DFT results

Calculations on the Mg_Y defect in O₁₂TeY₆ (space group R3̄) with r2SCAN with HSE06 band edges yield a number of unpaired electrons (q = +1) of 0.00, a number of unpaired electrons (q = 0) of 1 and a number of unpaired electrons (q = -1) of 0.00.
With r2SCAN+rVV10 with HSE06 band edges, we obtain for the Va_Sn defect in As₄Ga₂MgSn (space group I4̄2m) (remark: further charges may be stable) a number of unpaired electrons (q = +2) of 0.00, a number of unpaired electrons (q = 0) of 0.00, a number of unpaired electrons (q = -1) of 1 and a number of unpaired electrons (q = -2) of 2.
With r2SCAN+rVV10 with HSE06 band edges, we obtain for the Nb_Zr defect in CsKS₃Zr (space group C2/c) a number of unpaired electrons (q = +1) of 0.00, a number of unpaired electrons (q = 0) of 1 and a number of unpaired electrons (q = -1) of 2.
Calculations on Ba vacancy in BaSi4O9 (space group P-6c2) with r2SCAN with HSE06 band edges (remark: further charges may be stable) yield a number of unpaired electrons (q = -1) of 1 and a number of unpaired electrons (q = -2) of 0.00.
With r2SCAN with HSE06 band edges, we obtain for O vacancy in Ba2ZnMoO6 (space group Fm-3m) (remark: further charges may be stable) a number of unpaired electrons (q = +2) of 0.00 and a number of unpaired electrons (q = +1) of 1.
With r2SCAN+rVV10 with HSE06 band edges, we obtain for the Va_H defect in C₇H₁₄N₂O₄ (space group P1̄) (crystallographic site 2i, (x, y, z) = (-0.01, 0.18, 0.97)) a number of unpaired electrons (q = +1) of 0.00, a number of unpaired electrons (q = 0) of 1 and a number of unpaired electrons (q = -1) of 0.00.
Calculations on the Ta_Zr defect in m-O₂Zr with r2SCAN with HSE06 band edges (remark: further charges may be stable) yield a number of unpaired electrons (q = +1) of 0.00 and a number of unpaired electrons (q = 0) of 1.
Calculations on the Ni_Li defect in InLiSe₂ (space group Pna2₁) with r2SCAN+rVV10 with HSE06 band edges (remark: further charges may be stable) yield a number of unpaired electrons (q = +1) of 2, a number of unpaired electrons (q = 0) of 1 and a number of unpaired electrons (q = -1) of 0.00.